r2SCAN+rVV10 gives ZnBi2O4 (C2/m, monoclinic) a unit cell volume of 205.9 Å³ and a number of formula units Z of 2.
r2SCANh predicts that TlReO3 (C2/c) has a unit cell volume (Z = 8) of 634.8 Å³ and a volume per atom of 15.87 Å³.